{"formula": "15R-ZnS", "sg": "R3m", "case": "at T = 600 K", "xc": "r²SCAN", "cubic-to-harmonic force ratio in percent at classical thermal displacements": 30, "Γ_4ph as a percentage of Γ_total for heat-carrying phonons": 34, "percent of lattice heat conduction due to interband phonon tunneling": 3}
{"formula": "PbCd3S3Se", "sg": "Cm", "case": "neutral Se vacancy (site 2 of 2), 32-site supercell, all Δμ = 0 relative to the elemental phases", "xc": "HSE06", "remark": "doubtful: it includes the strain energy of another functional's geometry", "defect formation energy [eV]": 2.13}
{"formula": "CrV2MoN4", "sg": "P-3m1", "case": "ε_biax = +2% in the (0001) plane", "xc": "PBEsol+DMFT", "largest screened d-shell local moment in the paramagnetic phase [μB]": 0.873, "largest instantaneous d-shell moment m_inst [μB]": 2.067, "mass enhancement m*/m": 1.671}
{"formula": "FeGaGe", "sg": "Fddd", "xc": "r²SCAN", "bulk resistivity times mean free path along the axis where the product is largest [×10⁻¹⁶ Ω m²]": 18.5, "current spin polarisation P [%]": 52}